Within PET-OMat-S (machine-learned potential), Mg4Pb4Te3SSe4 (space group P1) is found to have a unit cell volume of 434.1 Å³ and a number of formula units Z of 1.

Within LDA, AgNiAsCl (space group R3m) is found to have a unit-cell volume (hexagonal axes, Z = 3) of 200.9 Å³ and a volume per atom of 16.74 Å³.

Within HSEsol, PbP2O6 (space group P-31m) is found to have a unit cell volume of 97.65 Å³, a number of atoms in the cell of 9 and a volume per atom of 10.85 Å³.

La5InTe4 (space group I4/m) was studied in r²SCAN+rVV10, where its cell volume V (Z = 2) equals 683.8 Å³.

ordered Mg0.5Cd0.5I2 (space group P2/m) was studied in LDA, where its cell volume (6 atoms) equals 197.6 Å³.

Within GGA-PBE, Cu3GaN (space group Pm-3m) is found to have a unit cell volume of 63.30 Å³ and a number of formula units Z of 1.

Within RPBE, ZrS3 (space group P21/m) is found to have a unit cell volume (8 atoms) of 209.3 Å³ and a volume per atom of 26.16 Å³.

Within r²SCAN+SOC, Mg2Pb4S5Se (space group Pmm2) is found to have a cell volume of 290.7 Å³ and a number of formula units Z of 1.

Cr (space group Im-3m) was studied in r²SCAN, where its unit cell volume (2 atoms) equals 22.43 Å³ and its volume per atom equals 11.21 Å³.

rock-salt PbTe (space group Fm-3m) was studied in PET-MAD-S 1.6 (machine-learned potential), where its volume of the unit cell equals 281.2 Å³ and its number of atoms in the cell equals 8.

Ga4Al2O9 (space group P-3c1) was studied in r²SCAN, where its volume of the conventional unit cell equals 277.8 Å³, its number of formula units Z equals 2 and its volume per atom equals 9.260 Å³.

Ge5Se6 (space group C2/m) was studied in r²SCAN, where its unit-cell volume (22 atoms) equals 501.6 Å³ and its volume per atom equals 22.80 Å³.

K3NbO4 (space group P-1) was studied in r²SCAN+rVV10, where its cell volume equals 253.6 Å³, its number of formula units Z equals 2 and its volume per atom equals 15.85 Å³.

Within GGA-PBEsol, Pd2In2Bi (space group P3m1) is found to have a unit cell volume of 214.6 Å³ and a number of formula units Z of 2.

Cu2FeGeSe4 (space group I-42m) was studied in GGA-PBEsol, where its unit cell volume (16 atoms) equals 335.7 Å³.

Within GGA-PBEsol, Ir2PbGe (space group P-6m2) is found to have a unit cell volume (Z = 1) of 73.60 Å³.